{"formula": "Ta4Re", "sg": "I4/m", "xc": "DFT-r2SCAN", "unit cell volume (Z = 2) [Å³]": 173.0}
{"formula": "Al6LiSb6Br", "sg": "Pmn2_1, no. 31", "xc": "r2SCAN+rVV10", "unit cell volume (Z = 2) [Å³]": 804.4}
{"formula": "Mg2Si2As3P", "sg": "C2, no. 5", "xc": "DFT-r2SCAN", "unit cell volume [Å³]": 363.5, "number of formula units Z": 2}
{"formula": "PdMn2Ta3", "sg": "P4/mmm, no. 123", "xc": "MACE-MPA-0 (machine-learned potential)", "unit cell volume (Z = 1) [Å³]": 91.32}
{"formula": "NiFeTi4", "sg": "Cmmm, no. 65", "xc": "DFT-PBEsol", "cell volume (12 atoms) [Å³]": 166.6, "volume per atom [Å³]": 13.88}
{"formula": "CuKO", "sg": "Cmcm, no. 63", "xc": "DFT-HSE06", "conventional cell volume (12 atoms) [Å³]": 264.4}
{"formula": "Hf4Ni4BiSb3", "sg": "Pmm2", "xc": "rVV10", "cell volume [Å³]": 262.2, "number of atoms in the cell": 12, "volume per atom [Å³]": 21.85}
{"formula": "ThPb", "sg": "I41/amd", "xc": "DFT-r2SCAN", "volume of the conventional unit cell (Z = 4) [Å³]": 246.2}
{"formula": "SnZrRaBaO6", "sg": "F-43m, no. 216", "xc": "DFT-PBEsol", "volume of the conventional unit cell [Å³]": 580.9, "number of atoms in the cell": 40, "volume per atom [Å³]": 14.52}
{"formula": "FeNb2H2", "sg": "I4/mmm, no. 139", "xc": "DFT-r2SCAN", "unit cell volume [Å³]": 106.8, "number of atoms in the cell": 10, "volume per atom [Å³]": 10.68}
{"formula": "Cr2Co5Ni", "sg": "I4/mmm", "xc": "PET-OMat-S (machine-learned potential)", "conventional cell volume (Z = 2) [Å³]": 172.8}
{"formula": "D022 TaAl3", "sg": "I4/mmm", "xc": "DFT-PBEsol", "volume of the unit cell [Å³]": 125.2, "number of atoms in the cell": 8}
{"formula": "GaTlSTe", "sg": "Fmmm, no. 69", "xc": "DFT-PBEsol", "cell volume (Z = 8) [Å³]": 788.8}
{"formula": "H2AsPZrO6", "sg": "P3m1", "xc": "r2SCAN+D3(BJ)", "cell volume V [Å³]": 141.6, "number of formula units Z": 1, "volume per atom [Å³]": 12.88}
{"formula": "TiHfCuSb3", "sg": "Pmm2, no. 25", "xc": "DFT (LDA)", "unit-cell volume [Å³]": 118.6, "number of atoms in the cell": 6}
{"formula": "GaInCu2O4", "sg": "P-6m2, no. 187", "xc": "r2SCAN+D4", "cell volume [Å³]": 194.5, "number of formula units Z": 2}